DFT results

AgGaLa₂Se₅ in Cmc2₁
functional: r2SCAN+rVV10
mean atomic volume: 25 Å³ per atom

Co₄Hf₂Sb₄ScTa in P4̄2m
functional: r²SCAN
mass density: 10.03 g/cm3
signed distance to the hull of all other phases (positive above): 3 meV atom⁻¹
energy of cohesion: 5.12 eV atom⁻¹